C26H26Cd2N4O10 in P-1 / r2SCAN+rVV10 / shear modulus μ 7.0 GPa / modulus of elasticity 18.4 GPa / Poisson's coefficient ν 0.32 / crystallographic density Dx 1.99 g cm⁻³ / K 13.9 GPa / elastic anisotropy (universal index) 5.1
Mg₂CaN₂ in P3̄m1 / r²SCAN / shear modulus μ 82 GPa / modulus of elasticity 198 GPa
3R-ZrCl₂ / r2SCAN+rVV10 / shear modulus μ 25.4 GPa / modulus of elasticity 62.8 GPa / Poisson's coefficient ν 0.24 / crystallographic density Dx 4.19 g cm⁻³ / K 32.1 GPa / elastic anisotropy (universal index) 5.7
Sc₂CaSe₃ in Immm / r²SCAN / shear modulus μ 45.6 GPa / modulus of elasticity 114 GPa / Poisson's coefficient ν 0.24 / crystallographic density Dx 4.63 g cm⁻³ / K 74.1 GPa / elastic anisotropy (universal index) 1.0
In₂ZrHf in P4/mmm / r²SCAN / shear modulus μ 58.1 GPa / modulus of elasticity 147 GPa / Poisson's coefficient ν 0.26 / crystallographic density Dx 9.58 g cm⁻³ / K 104 GPa / elastic anisotropy (universal index) 0.68
MgCu₂O₄ in I4₁/amd / r2SCAN+U / shear modulus μ 28 GPa / modulus of elasticity 77 GPa
EuBi2S4 in Pnma / r²SCAN / shear modulus μ 28.3 GPa / modulus of elasticity 73.0 GPa / Poisson's coefficient ν 0.29 / crystallographic density Dx 6.69 g cm⁻³ / K 57.6 GPa / elastic anisotropy (universal index) 0.12
Na₇Ge₃Se₇ in P1̄ / r2SCAN+rVV10 / shear modulus μ 10 GPa / modulus of elasticity 28 GPa